First-principles data

1. Ir2TaIn (P4/mmm): r²SCAN ε″ (interband, 0.5 eV) 30, ε″ (interband, 0.75 eV) 19, ε″ (interband, 1 eV) 16, ε″ (interband, 1.25 eV) 18, ε″ (interband, 1.5 eV) 20, ε″ (interband, 2 eV) 29
2. SrGe2P2 (R-3m, No. 166): HSE theoretical electronic band gap 0.05 eV
3. europium gallium selenide (EuGa2Se4) (Cccm, No. 66): r2SCAN+rVV10 ⟨V_Bader⟩(Eu) 21.5 Å^3, ⟨V_Bader⟩(Ga) 13.6 Å^3, ⟨V_Bader⟩(Se) 32.6 Å^3
4. zirconium ruthenium silicide (Zr2Ru5Si3) (Cmc21, No. 36): r²SCAN (remark: metallic, and in good metals electrons carry most of the heat) longitudinal speed of sound 6.21 km s⁻¹, transverse elastic wave velocity v_t 3.06 km s⁻¹, Debye sound velocity v_D 3.43 km s⁻¹, Debye temperature T_D 416 K, minimal lattice thermal conductivity (k_min) 1.1 W/(m K)
5. sodium tin antimonide (NaSn2Sb2) (R-3m, No. 166): r2SCAN+rVV10 per-atom electron population of the occupied Sn(5s) states 1.6, band center ε_5s − E_F of occupied Sn states -6.67 eV, per-atom electron population of the occupied Sn(5p) states 2.4, per-atom electron population of the occupied Sb(5s) states 1.7, band center ε_5s − E_F of occupied Sb states -8.83 eV, per-atom electron population of the occupied Sb(5p) states 3.6
6. rhombohedral NaN3 (01-12), terminated by N over NaN, from the bulk band edges: r²SCAN surface EA 0.99 eV
7. In6SbO12 (21-34) (R-3, No. 148), terminated by InO3 over In4SbO6: r²SCAN mean in-plane tensile surface stress 1.6 N/m
8. silver magnesium gallium sulfide (AgMg2GaS4) (I-42m, No. 121): r2SCAN+D4 average high-frequency dielectric constant 4.779, directionally averaged long-wavelength refractive index 2.186, double refraction (n_e − n_o) -0.064
9. RbKAu2S2 (Amm2), P substituting for S (6-fold site), 1 in 8: HISS theoretical energy gap between occupied and unoccupied states 1.664 eV, net μ_spin per cell 1 μ_B, maximum spin magnetic moment on a single atom 0.391 μ_B
10. intermetallic La2Pt2Ga (Cmmm, No. 65): r²SCAN R(450 nm) 43 %, R(550 nm) 44 %, R(633 nm) 53 %, R(650 nm) 54 %
11. intermetallic ScAu5Zn4 (P4/mmm, No. 123): r²SCAN bandwidth of hyperbolic dispersion 0.00 eV, average imaginary part of the interband relative permittivity (800–2500 nm) 40
12. nickel cobalt selenide (NiCoSe4) (P2/m, No. 10): r2SCAN+rVV10 ⟨V_Bader⟩(Ni) 10.5 Å^3, ⟨V_Bader⟩(Co) 10.2 Å^3, ⟨V_Bader⟩(Se) 21.6 Å^3